Computed values

DFT (r2SCAN) predicts that Ti4SnC3 in P6_3/mmc has a colour CIELAB (L*) of 77, a colour CIELAB (a*) of 1, a colour CIELAB (b*) of 6 and a colour CIELAB (C*) of 6.
DFT (r2SCAN) gives Mg2CuAu in Fm-3m a colour CIELAB (L*) of 93, a colour CIELAB (a*) of -3, a colour CIELAB (b*) of 0.00 and a colour CIELAB (C*) of 3.
DFT (r2SCAN) gives La6AgIn5 in Cmmm a colour CIELAB (L*) of 80, a colour CIELAB (a*) of -4, a colour CIELAB (b*) of 2 and a colour CIELAB (C*) of 5.
r²SCAN+U gives AgMn7O12 in Im-3 a colour CIELAB (L*) of 51, a colour CIELAB (a*) of 6, a colour CIELAB (b*) of -3 and a colour CIELAB (C*) of 7.
DFT (r2SCAN) predicts that WNi4Ir in F-43m has a colour CIELAB (L*) of 86, a colour CIELAB (a*) of -1, a colour CIELAB (b*) of 3 and a colour CIELAB (C*) of 3.
DFT (r2SCAN) gives Ba2Au6GeSb in C2/m a colour CIELAB (L*) of 80, a colour CIELAB (a*) of 1, a colour CIELAB (b*) of 4 and a colour CIELAB (C*) of 5.
DFT (r2SCAN) gives HfZnIn2 in P4/mmm a colour CIELAB (L*) of 81, a colour CIELAB (a*) of -1, a colour CIELAB (b*) of -2 and a colour CIELAB (C*) of 2.
DFT (r2SCAN) gives Sc2C in P-3m1 a colour CIELAB (L*) of 64, a colour CIELAB (a*) of 2, a colour CIELAB (b*) of 5 and a colour CIELAB (C*) of 5.
DFT (r2SCAN) gives Co3Al3Si in R-3m a colour CIELAB (L*) of 74, a colour CIELAB (b*) of 13 and a colour CIELAB (C*) of 13.
DFT (r2SCAN) gives MnAuZn2 in Fm-3m a colour CIELAB (L*) of 73, a colour CIELAB (a*) of 15, a colour CIELAB (b*) of 9 and a colour CIELAB (C*) of 18.
DFT (r2SCAN) predicts that Ca2LaCu9 in R-3m has a colour CIELAB (L*) of 82, a colour CIELAB (a*) of 2, a colour CIELAB (b*) of 7 and a colour CIELAB (C*) of 8.
r²SCAN+rVV10 gives La6SbP3S2 in C2/m a colour CIELAB (L*) of 59, a colour CIELAB (a*) of -2, a colour CIELAB (b*) of -4 and a colour CIELAB (C*) of 4.
DFT (r2SCAN) gives SrZn2Ge2 in I4/mmm a colour CIELAB (L*) of 81, a colour CIELAB (a*) of 4, a colour CIELAB (b*) of 11 and a colour CIELAB (C*) of 11.
DFT (r2SCAN) predicts that HfNb5Mo4 in P4/mmm has a colour CIELAB (L*) of 81, a colour CIELAB (a*) of 0.00, a colour CIELAB (b*) of 2 and a colour CIELAB (C*) of 2.
DFT (r2SCAN) predicts that UCoSn in P-62m has a colour CIELAB (L*) of 79, a colour CIELAB (a*) of -2, a colour CIELAB (b*) of 4 and a colour CIELAB (C*) of 4.
DFT (r2SCAN) predicts that YPtCu4 in F-43m has a colour CIELAB (L*) of 73, a colour CIELAB (a*) of 10, a colour CIELAB (b*) of -8 and a colour CIELAB (C*) of 13.
DFT (r2SCAN) gives YPdAs in P63/mmc a colour CIELAB (L*) of 75, a colour CIELAB (a*) of -2, a colour CIELAB (b*) of 7 and a colour CIELAB (C*) of 7.
DFT (r2SCAN) gives beta-divanadium nitride a colour CIELAB (L*) of 81, a colour CIELAB (a*) of -1, a colour CIELAB (b*) of 3 and a colour CIELAB (C*) of 3.
DFT (r2SCAN) predicts that ordered NiGe0.25Si0.75 in P2_1/m has a colour CIELAB (L*) of 77, a colour CIELAB (a*) of -2, a colour CIELAB (b*) of 5 and a colour CIELAB (C*) of 5.
DFT (r2SCAN) predicts that Ti4SiPN2 in P-6m2 has a colour CIELAB (L*) of 81, a colour CIELAB (a*) of -2, a colour CIELAB (b*) of 5 and a colour CIELAB (C*) of 5.
DFT (r2SCAN) gives Y5Ga2Sb in I4/mcm a colour CIELAB (L*) of 74, a colour CIELAB (a*) of 1, a colour CIELAB (b*) of 13 and a colour CIELAB (C*) of 13.
DFT (r2SCAN) gives Sc4SiSeS2 in P2/m a colour CIELAB (L*) of 68, a colour CIELAB (a*) of -4, a colour CIELAB (b*) of 7 and a colour CIELAB (C*) of 8.
DFT (r2SCAN) predicts that Ca2Pt2Ga3Ge in Cm has a colour CIELAB (L*) of 76, a colour CIELAB (a*) of 2, a colour CIELAB (b*) of 1 and a colour CIELAB (C*) of 2.
DFT (r2SCAN) gives BaNbS3 in Pm-3m a colour CIELAB (L*) of 64, a colour CIELAB (a*) of -6, a colour CIELAB (b*) of -15 and a colour CIELAB (C*) of 16.
DFT (r2SCAN) gives Ti3Co4Sn in P4/mmm a colour CIELAB (L*) of 79, a colour CIELAB (a*) of 0.00, a colour CIELAB (b*) of 0.00 and a colour CIELAB (C*) of 0.00.
DFT (r2SCAN) gives HfNiGa2 in Cmcm a colour CIELAB (L*) of 76, a colour CIELAB (a*) of 3, a colour CIELAB (b*) of 2 and a colour CIELAB (C*) of 4.
DFT (r2SCAN) predicts that Yb3Ge5 in P-62m has a colour CIELAB (L*) of 80, a colour CIELAB (a*) of -7, a colour CIELAB (b*) of 3 and a colour CIELAB (C*) of 7.
DFT (r2SCAN) predicts that SrMg2Zn2 in C2/m has a colour CIELAB (L*) of 82, a colour CIELAB (a*) of 3, a colour CIELAB (b*) of -3 and a colour CIELAB (C*) of 5.
DFT (r2SCAN) gives CuGa8 in I4/mmm a colour CIELAB (L*) of 97, a colour CIELAB (a*) of 0.00, a colour CIELAB (b*) of 1 and a colour CIELAB (C*) of 1.
DFT (r2SCAN) gives CaYRhPd in P4mm a colour CIELAB (L*) of 80, a colour CIELAB (a*) of 2, a colour CIELAB (b*) of 14 and a colour CIELAB (C*) of 15.
DFT (r2SCAN) gives ZrNi2Si2 in I4/mmm a colour CIELAB (L*) of 72, a colour CIELAB (a*) of 3, a colour CIELAB (b*) of 2 and a colour CIELAB (C*) of 4.
DFT (r2SCAN) predicts that CaRuIrGa2 in P4/nmm has a colour CIELAB (L*) of 83, a colour CIELAB (a*) of 0.00, a colour CIELAB (b*) of 5 and a colour CIELAB (C*) of 5.